Calculated properties

| formula | space group | system | method | average lattice thermal conductivity at 300 K from the Boltzmann transport equation with r2SCAN [W m-1 K-1] | lowest principal lattice thermal conductivity at 300 K from the phonon Boltzmann equation with r2SCAN force constants [W m-1 K-1] | ratio of maximum to minimum directional lattice thermal conductivity at 300 K from the Boltzmann transport equation with the r2SCAN functional | ⟨Γ/ω⟩ (phonon BTE, r2SCAN, 300 K) [%] | Wigner coherence term as a fraction of the total lattice thermal conductivity at 300 K (r2SCAN, Boltzmann transport) [%] |
|---|---|---|---|---|---|---|---|---|
| silver indium sulfide (AgInS2) | P-4m2, No. 115 | temperature: 300 | Boltzmann equation in r2SCAN+rVV10 | 1.14 | 0.64 | 2.17 | 5.18 | 8.31 |